Sb16Te3 (space group R-3m)
functional: r2SCAN+rVV10
elastic stiffness C11: 93.3 GPa
elastic stiffness C12: 28.6 GPa
elastic stiffness C13: 25.6 GPa
elastic stiffness C33: 39.7 GPa
elastic stiffness C44: 37.5 GPa
elastic stiffness C14: 21.1 GPa

Sr4CuZnW2O12 (space group P4/m)
functional: r2SCAN
elastic stiffness C16: 7.5 GPa